[DFT-r2SCAN] LaRuSn3 in #107: calculated band gap with spin-orbit coupling = 0.00 eV [measured: LaRuSn3 (Pr3Rh4Sn13 type, Pm-3n): band gap = 0 eV (a metal, no gap)]
[DFT-r2SCAN] Y2ScN3 in Immm: volume = 13.6 Å³ per atom
[DFT-r2SCAN] barium selenate (BaSeO4) in #14, calculated at 300 K: isochoric heat capacity = 1.90 MJ/(m³ K)
[r2SCAN+rVV10] Zr3S4Te2 in #164: lowest optical phonon at the zone centre (negative if imaginary) = 19.44 cm⁻¹